Calculated properties

HSE06 predicts that an interstitial H atom in amorphous silicon-nitrogen-oxygen (40 at.% Si, 40 at.% N and 20 at.% O) (mean over sites) (remark: this method missed its lab check in oxides; a learned potential made the glass; only 5 of 12 sites gave a value) has a vertical level position in the gap measured from E_V, charge change 0 to +1 of 0.95 eV, an unrelaxed charge transition level, energy below E_CBM, 0 → +1 in the 0 geometry of 3.84 eV, a vertical level position in the gap measured from E_V, charge change 0 to -1 of 4.39 eV and an unrelaxed charge transition level, energy below E_CBM, 0 → -1 in the 0 geometry of 0.37 eV.

HSE06 predicts that substitutional Ca on the Al site in amorphous aluminum-hafnium-oxygen (25 at.% Al, 12.5 at.% Hf and 62.5 at.% O) (mean over sites) (remark: this method missed its lab check; a learned potential made the glass) has a vertical level position in the gap measured from E_V, charge change 0 to -1 of 2.76 eV and an unrelaxed charge transition level, energy below E_CBM, 0 → -1 in the 0 geometry of 2.97 eV.